Simulation summary

[HSEsol] CsAcTe2 (P63/mmc): volume of the conventional unit cell (8 atoms) = 356.8 Å³
[DFT (LDA)] intermetallic ZrGaAl2 (I4/mmm): unit-cell volume (8 atoms) = 134.4 Å³
[DFT-r2SCAN] O12 P4 Rb1 Tm1 (P21/c): unit cell volume (Z = 4) = 941.8 Å³, volume per atom = 13.08 Å³
[DFT-r2SCAN] Ag4 Sb2 Sn1 Te8 Y1 (C2/m): volume of the unit cell = 912.6 Å³, number of atoms in the cell = 32
[DFT-r2SCAN] niobium telluride (Nb5Te) (Cmmm): unit cell volume = 222.0 Å³, number of formula units Z = 2, volume per atom = 18.50 Å³
[DFT-r2SCAN] intermetallic TiTa6Sn (Amm2): cell volume V (16 atoms) = 292.5 Å³
[DFT-r2SCAN] H2 K1 N1 (P21212): volume of the unit cell (8 atoms) = 101.2 Å³
[DFT-r2SCAN] intermetallic V4Zn5 (I4/mmm): volume of the conventional unit cell (18 atoms) = 247.1 Å³